DFT results

Ba₂SrO₃ (P-3m1, #164) was studied in TASK, where its calculated offset of the lowest direct gap above the band gap from the TASK meta-GGA equals 0.00 eV.